Q: What does r2SCAN give for Ag6SiO4(SeO4) (I41/amd, #141)?
A: The mean vibrational frequency is 309 cm^-1, the Debye characteristic temperature from the first moment of the phonon spectrum is 593 K, the largest phonon band gap is 282 cm^-1, the E_ZPE is 57.5 meV per atom and the cV(298 K) is 0.361 J/g·K.

Task: estimate the r2SCAN+U result for Ni(VO)2(PO4)2 (P21/c, #14).
Answer: Ni phonon band center 222 cm^-1, V phonon band center 347 cm^-1, P phonon band center 645 cm^-1 and O phonon band center 509 cm^-1